DFT results

Measurements on Fe (γ (fcc), Fm-3m) find an ordered moment of 0.7 μB (for Fe, approximate, metastable γ-Fe at low temperature). Within r²SCAN, hcp iron in P6₃/mmc is found to have a site moments (Fe) of 2.87 μB. Within r²SCAN+rVV10, Ba₃As₂P in P-62m (at 300 kelvin) is found to have a median free path (heat carriers) of 28 nm, a median speed (heat carriers) of 1.8 km/s and a median lifetime (heat carriers) of 13 ps. Within rVV10, Zr2TiS3H3I3 in Cm (on the lattice of Zr2TiS3H3Br3) is found to have a lowest optical phonon at the zone centre (negative if imaginary) of 109.2 cm⁻¹. SeOCl₂ in P2₁/m (P = 1.5 GPa) was studied in r²SCAN+D3(BJ), where its volume equals 22.1 Å³ per atom. Within r²SCAN+U, HgV2(P2O7)2 in P-1 is found to have an elastic constant (C24) of 27.9 GPa, an elastic constant (C25) of 23.4 GPa, an elastic constant (C26) of -5.9 GPa, an elastic constant (C34) of 12.1 GPa, an elastic constant (C35) of -0.2 GPa and an elastic constant (C36) of -21.5 GPa. BaIr2GaP in I4mm was studied in r²SCAN, where its states at the Fermi level per eV per atom of its element (Ba 5d) equals 0.13, its states at the Fermi level per eV per atom of its element (Ir 5d) equals 0.18, its states at the Fermi level per eV per atom of its element (Ga 4s) equals 0.053, its states at the Fermi level per eV per atom of its element (Ga 4p) equals 0.16 and its states at the Fermi level per eV per atom of its element (P 3p) equals 0.16. SnNb₁₀Ta₂C₄P₇ in P-6m2 was studied in r²SCAN, where its bulk modulus equals 205 GPa. Within r²SCAN, Pd₂RhCa₄ in R-3m is found to have a width of hyperbolic range of 0.00 eV and a mean interband ε2 from 800 to 2500 nm of 44. EuCa₃Cl₄F₄ in P4mm was studied in HSE, where its computed least direct gap equals 3.29 eV. Within r²SCAN, ordered Hf₀.₅Zr₀.₅Si₀.₅Ge₀.₅O₄ in I-4m2 is found to have a formation energy of -3.11 eV per atom. TaP(001) [I4₁md]/Ga₂O₃(01-12) [R-3c] was studied in r²SCAN+rVV10, where its shortest distance across equals 2.07 Å. A Mg substitutional on Al paired with a Ga substitutional on Al (Mg(Al)–Ga(Al)) in theta-aluminium oxide was studied in HSE, where its binding energy (positive if they attract) (Fermi level at the valence band's top) equals -0.01 eV, its binding energy (positive if they attract) (Fermi level at mid-gap) equals -0.01 eV, its binding energy (positive if they attract) (Fermi level at the conduction band's bottom) equals -0.01 eV and its binding energy (positive if they attract) (between neutral defects) equals -0.01 eV. Within HSE, ordered CdS₀.₄Se₀.₆ in R3m (+0.5% (0001) biaxial strain) is found to have a lowest optical phonon at the zone centre (negative if imaginary) of 26.88 cm⁻¹. Within r²SCAN+rVV10, Ag₃P₂S₈ in P-3m1 is found to have an electrons per atom (filled shells, Ag 4d) of 9.6, a band centre from the Fermi level (filled shells, Ag 4d) of -4.17 eV, an electrons per atom (filled shells, P 3p) of 2.8, an electrons per atom (filled shells, S 3p) of 4.5 and a band centre from the Fermi level (filled shells, S 3p) of -3.30 eV. Within r²SCAN, barium zinc oxysulfide in Cmcm is found to have a highest phonon frequency of 634 cm-1, a highest longitudinal phonon frequency at gamma of 634 cm-1, a mean phonon frequency of 205 cm-1, a Debye temperature of the mean phonon frequency of 394 K, a widest phonon gap of 123 cm-1 and a zero point energy of 38.2 meV/atom. A neutral In-on-P antisite defect (In(P)) (site 7 of 7) in Al₄Ga₂InP₇ in Imm2 (28-site supercell, all Δμ = 0 relative to the elemental phases) was studied in PET-OMat-S (machine-learned potential), where its formation energy equals 2.49 eV. Within r²SCAN+rVV10, C₄H₈N₁₀O₄ in P2₁/c is found to have a shear modulus of 11.6 GPa, a Young's modulus of 29.9 GPa, a Poisson ratio of 0.29, a density of 1.79 g/cm³, a hydrostatic bulk modulus of 17.1 GPa and a universal anisotropy index of 6.8. Within MACE-MPA-0 (machine-learned potential), IrC in P6₃/mmc is found to have a lowest optical phonon at the zone centre (negative if imaginary) of -788.6 cm⁻¹. Li8NpO6 in R-3 was studied in r²SCAN, where its sizes of spin moments (with spin-orbit coupling, Np) equals 2.47 μB and its net spin moment (with spin-orbit coupling) equals 2.87 μB per formula unit. IrBa₆P₂Br₃ in C2/m was studied in r²SCAN+rVV10, where its field gradient Vzz (P) equals 1.59 ×10²¹ V/m² and its field gradient's asymmetry (P) equals 0.00. TaNiB in P21/m was studied in r²SCAN, where its states at the Fermi level equals 0.30 per eV per atom. Cd vacancy in Cs2CdSn3Se8 in P212121 was studied in r²SCAN+rVV10 with HSE06 band edges (remark: further charges may be stable), where its transition level above valence band (+2/+1) equals 0.41 eV, its transition level below conduction band (+2/+1) equals 1.60 eV, its transition level above valence band (+1/0) equals 0.48 eV, its transition level below conduction band (+1/0) equals 1.54 eV, its transition level above valence band (0/-2) equals 1.57 eV and its transition level below conduction band (0/-2) equals 0.44 eV. NiCuZn in I4mm was studied in r²SCAN, where its absorption of a small sphere in water (400 to 700 nm) equals 20 μm²/μm³ and its absorption of a small sphere in water (700 to 1350 nm) equals 4.6 μm²/μm³. RhRuNiTi in Pmmm was studied in r²SCAN, where its elastic constant (C44) equals 160 GPa, its elastic constant (C55) equals 162 GPa and its elastic constant (C66) equals 167 GPa. Within r²SCAN+rVV10, CuTlSbBr₆ in C2 is found to have an energy above hull of 59 meV/atom, a cohesive energy of 2.62 eV/atom, a density of 4.90 g/cm³ and a formation energy with spin-orbit coupling of -0.576 eV/atom. Within vdW-DF3-opt1, a neutral Se vacancy in a sheet of NiSe2 (36-atom cell, Se-rich) (remark: doubtful: it includes the strain energy of another functional's geometry) is found to have a formation energy of 0.81 eV. Within r²SCAN, MnLa₂BaS₅ in I4/mcm is found to have a net magnetic moment of 0.00 μB per atom. AuRuLa₂N in P4/mmm was studied in r²SCAN, where its mean Bader charge (La) equals 1.57 e, its mean Bader charge (Ru) equals -0.30 e, its mean Bader charge (Au) equals -1.36 e and its mean Bader charge (N) equals -1.48 e. CuSmOTe in P4/nmm was studied in r²SCAN, where its electron density of states mass equals 3.5 m_e, its effective density of conduction states at 300 K equals 1.7e+20 per cm³, its distance to the next conduction band equals 0.00 eV, its hole mass equals 0.57 m_e, its hole density of states mass equals 2.4 m_e and its effective density of valence states at 300 K equals 9.1e+19 per cm³. Ga₂MgY₂ in P4/mbm was studied in r²SCAN, where its electrons per atom (filled shells, Y 4d) equals 2.1, its band centre from the Fermi level (filled shells, Y 4d) equals -1.54 eV, its electrons per atom (filled shells, Ga 4s) equals 1.2, its band centre from the Fermi level (filled shells, Ga 4s) equals -6.20 eV, its electrons per atom (filled shells, Ga 4p) equals 2.6 and its band centre from the Fermi level (filled shells, Ga 4p) equals -1.75 eV. Within r²SCAN+rVV10, BiIn₂Mg₂ in P4/mbm is found to have an absorption of a small sphere in water (400 to 700 nm) of 9.6 μm²/μm³ and an absorption of a small sphere in water (700 to 1350 nm) of 1.3 μm²/μm³. Within r²SCAN+U+rVV10, CrNa₅Cl₈ in Cmmm is found to have a formation energy of -1.89 eV per atom.